Calculated properties

| crystal | symmetry | theory | unit cell volume (24 atoms) [Å³] |
|---|---|---|---|
| UNi4Cu | F-43m | r2SCAN | 311.0 |